First-principles data

Ge2Ga2S5 (space group P-3m1) by LDA → unit cell volume 163.6 Å³, number of formula units Z 1
cubic palladium monotelluride (space group F-43m) by MS2 → unit cell volume 209.1 Å³, number of formula units Z 4
orthorhombic IrSiU (space group Pnma) by PBE → unit cell volume (Z = 4) 203.9 Å³
orthorhombic CdMg (space group Pmma) by r2SCAN → unit cell volume (4 atoms) 83.08 Å³